crystal; space group; case; method; result
ZrGeF6; Fm-3m; -; r²SCAN; "C11 138 GPa; C12 27.2 GPa; C44 6.1 GPa"
Ga6Ca5O14; Cmc2_1; at T = 300 K; r²SCAN; "phonon thermal conductivity in the a direction inside one 100 nm grain 1.8 W/m-K; b-axis κph within one 100 nm crystallite 1.8 W/m-K; c-axis lattice thermal conductivity of a single 100 nm grain 1.9 W/m-K"
Ni2SbTe; P-6m2; -; r²SCAN; "Ni-site Vzz -2.29 ×10²¹ V/m²; electric field gradient asymmetry η at the nickel nucleus 0.00; size of the Ni NMR quadrupolar coupling CQ 8.96 MHz; highest-frequency Ni NQR line 4.48 MHz; Sb-site Vzz 10.5 ×10²¹ V/m²; electric field gradient asymmetry η at the antimony nucleus 0.00"
SnFe3Si; R-3m; -; r²SCAN; "largest local moment 2.38 μB; spontaneous magnetization 1.04 T; absolute spin polarisation at the Fermi level 15 %; energetic preference for ferromagnetism over the lowest-lying alternative ordering 10 meV per magnetic atom"
IrAs1.5Sb1.5; Im-3; random alloy; HSE06; "energy of the lowest conduction band near the k-point (0.23, 0.21, 0) above the valence-band top 0.66 eV; energy separation between the VBM and the lowest conduction band at the P point 0.73 eV"
In6PSb5; C222; -; PET-OMat-S (machine-learned potential); cell volume per atom 34.7 Å3/atom
MnCr2Ti; F-43m; -; r²SCAN; "unit cell dimension a 5.776 angstrom; density 7.129 g/cm^3; mean distance to the closest neighbouring atom 2.501 angstrom"
Cu2GeS3; Imm2; +2.4% uniaxial strain along [001], other dimensions held; r²SCAN; "density of states within about 0.2 eV of the Fermi energy 0.066 states/eV per atom; total energy per atom referenced to zero strain 3.570 meV per atom; uniaxial stress (tension positive) 2.551 GPa"
Al2Ni7Sc3; R-3m; -; r²SCAN; "ωp 3.53 eV; rms Fermi velocity ⟨v_F²⟩^(1/2) 2.92 ×10⁵ m/s; λ × ρ0 12.3 ×10⁻¹⁶ Ω m²; minimum plasma frequency 2.65 eV; ωp,max 4.83 eV; ρλ product along the best axis 7.05 ×10⁻¹⁶ Ω m²"
triclinic zinc molybdenum oxide; -; one molybdenum and one zinc atom with their lattice sites swapped, charge: 0; r²SCAN; formation energy of a pair of neighbouring anti-site defects 3.72 eV
Al3GaO4; C2; -2% biaxial strain in the (001) plane; HSE12; calculated band gap 3.42 eV
SnOHBr; C2/m; -; r²SCAN+rVV10 shifted to the HSE06 gap; "index of refraction at 589 nm almost perpendicular to the ab-plane 2.16; nb(589 nm) 2.38; index of refraction at 589 nm along a principal axis tilted 6° from a 2.67"